Q: What does PET-OMAD-S (machine-learned potential) give for SrHg2InBi in C2/m, monoclinic?
A: The volume of the conventional unit cell (Z = 4) is 565.5 Å³ and the volume per atom is 28.27 Å³.

Q: What does PET-OMAD-S (machine-learned potential) give for In2Ga2NSb3 in R3m, rhombohedral?
A: The unit-cell volume (hexagonal axes) is 643.8 Å³ and the number of formula units Z is 3.

Task: estimate the r²SCAN result for Ta2Al2C in P-3m1, trigonal.
Answer: cell volume (Z = 1) 74.60 Å³

Q: What does GGA-PBEsol give for Eu2AgCuP2 in P-6m2, hexagonal?
A: The unit cell volume (Z = 1) is 118.4 Å³.

Q: What does r²SCAN+rVV10 give for Tl2YGaCl6 in R-3, rhombohedral?
A: The conventional cell volume (hexagonal axes, 30 atoms) is 893.7 Å³.

Task: estimate the r²SCAN+rVV10 result for Rb2H4TeO6 in C2/c, monoclinic.
Answer: cell volume 717.6 Å³ and number of formula units Z 4

Task: estimate the rMS-RPBEl result for TiV5W2 in I4/mmm, tetragonal.
Answer: unit cell volume 230.0 Å³ and number of atoms in the cell 16

Q: What does r²SCAN give for Ni2O in Pn-3m, cubic?
A: The cell volume is 68.04 Å³ and the number of formula units Z is 2.

Q: What does r²SCAN+rVV10 give for LaSe2 (lanthanum diselenide) in P21/c, monoclinic?
A: The volume of the conventional unit cell is 311.6 Å³, the number of atoms in the cell is 12 and the volume per atom is 25.97 Å³.

Q: What does HSE give for Ir (iridium)?
A: The cell volume V is 55.96 Å³ and the number of atoms in the cell is 4.

Q: What does r²SCAN give for Ca2CN in C2/m, monoclinic?
A: The conventional cell volume (Z = 4) is 282.9 Å³ and the volume per atom is 17.68 Å³.

Q: What does GGA-PBEsol give for Rh2Co in P-3m1, trigonal?
A: The unit-cell volume (Z = 2) is 75.89 Å³.

Q: What does TPSS give for Nb3In in Pm-3n, cubic?
A: The cell volume V is 150.0 Å³ and the number of formula units Z is 2.

Task: estimate the r²SCAN+rVV10 result for CaY2O4 in Fd-3m.
Answer: volume of the conventional unit cell (Z = 8) 877.5 Å³ and volume per atom 15.67 Å³

Q: What does r²SCAN+rVV10 give for GeB39P40 in P-4, tetragonal?
A: The volume of the conventional unit cell (80 atoms) is 943.2 Å³.

Task: estimate the HSE result for CsLa2CuSe4 in Cmcm, orthorhombic.
Answer: cell volume V 979.5 Å³ and number of formula units Z 4

Q: What does r²SCAN give for In2SnTeO8 in Cmmm, orthorhombic?
A: The cell volume V is 297.3 Å³ and the number of atoms in the cell is 24.

Task: estimate the r²SCAN result for LiMnAu2 in Fm-3m, cubic.
Answer: unit cell volume 252.7 Å³, number of atoms in the cell 16 and volume per atom 15.79 Å³

Task: estimate the HSE result for ordered Hf0.75Ti0.25Ir in Imm2, orthorhombic.
Answer: unit-cell volume (16 atoms) 267.3 Å³ and volume per atom 16.71 Å³

Q: What does GGA-PBEsol give for Ba2ErPO6 in Fm-3m?
A: The volume of the conventional unit cell is 505.4 Å³ and the number of formula units Z is 4.

Q: What does SevenNet-l3i5 (machine-learned potential) give for Co3Ni in Pmmn, orthorhombic?
A: The unit cell volume is 86.50 Å³, the number of atoms in the cell is 8 and the volume per atom is 10.81 Å³.

Task: estimate the r²SCAN result for Fe7Al in C2/m, monoclinic.
Answer: conventional cell volume (16 atoms) 189.9 Å³

Q: What does r²SCANh give for Yb (ytterbium) in Fm-3m, cubic?
A: The cell volume V (4 atoms) is 151.2 Å³.

Q: What does GGA-PBE give for CaTbMg2 in Fm-3m, cubic?
A: The cell volume (Z = 4) is 466.6 Å³ and the volume per atom is 29.16 Å³.